4H hexagonal silver, uniaxial strain ∥ [112̄0]: +1% by MEAM (force field) => strain energy per atom 0.469 meV atom⁻¹, σ (uniaxial, tension positive) 0.866 GPa
sodium gallate (NaGaO₂) (R3̄m), (0001)-plane biaxial strain: +2% by LDA => strain energy per atom 9.004 meV atom⁻¹, average in-plane stress (σ_xx + σ_yy)/2 (tensile > 0) 7.023 GPa
CuSc₃O₆ (P1̄), (010)-plane biaxial strain: -1.5% by r²SCAN => strain energy per atom 5.572 meV atom⁻¹, average in-plane stress (σ_xx + σ_yy)/2 (tensile > 0) -5.629 GPa
rutile titanium dioxide, [110]–[001] shear strain: +1.8% by GFN1-xTB (tight binding) => strain energy per atom 0.964 meV atom⁻¹, stress in shear 1.848 GPa
ordered Cs₀.₄Li₀.₆At (C2/m), +3.6% (100) biaxial strain, out-of-plane dimension fixed by optB88-vdW => strain energy per atom 8.448 meV atom⁻¹, average in-plane stress (σ_xx + σ_yy)/2 (tensile > 0) 0.802 GPa
L12 NbRu3 (Pm-3m), -2.4% uniaxial strain along [110] by PET-OMat-S (machine-learned potential) => strain energy per atom 9.067 meV atom⁻¹, σ (uniaxial, tension positive) -8.427 GPa
ordered Sc₀.₂In₀.₆Al₀.₂N (Imm2), (001)-plane biaxial strain: +3% by GAM => strain energy per atom 11.17 meV atom⁻¹, average in-plane stress (σ_xx + σ_yy)/2 (tensile > 0) 3.971 GPa
W₆Mo₂Nb₂Ta (Cm), (100)-plane biaxial strain: -2% by SevenNet-0 (machine-learned potential) => strain energy per atom 8.999 meV atom⁻¹, average in-plane stress (σ_xx + σ_yy)/2 (tensile > 0) -4.217 GPa
CrRbF₆ (R3̄), (0001)-plane biaxial strain: -1.2% by MACE-MPA-0 (machine-learned potential) (remark: doubtful) => strain energy per atom 0.842 meV atom⁻¹, average in-plane stress (σ_xx + σ_yy)/2 (tensile > 0) -0.595 GPa
KNbO3 (Pm-3m), +2% uniaxial strain along [001] by PET-OMAD-S (machine-learned potential) => strain energy per atom 5.463 meV atom⁻¹, σ (uniaxial, tension positive) 6.733 GPa
K2LiAg3V2O8 (P-4), -2% biaxial strain in the (001) plane by r²SCAN => strain energy per atom 1.715 meV atom⁻¹, average in-plane stress (σ_xx + σ_yy)/2 (tensile > 0) -0.930 GPa
Ti₄N₃ (Cmmm), uniaxial strain ∥ [010]: -2.25% by MACE-MPA-0 (machine-learned potential) => strain energy per atom 5.352 meV atom⁻¹, σ (uniaxial, tension positive) -7.090 GPa